First-principles data

r2SCAN+U+rVV10 run on Ag₂Cu₂Cl₅ [P2₁/m] finished: net magnetic moment = 0.00 μB per formula unit
DFT-r2SCAN run on UCo₂P₂ [P4/nmm] finished: net magnetic moment = 0.00 μB per formula unit